{"formula": "CaPtZn2", "sg": "No. 62", "xc": "r2SCAN", "reflectance dip wavelength [nm]": 490, "reflectance at the dip [%]": 46}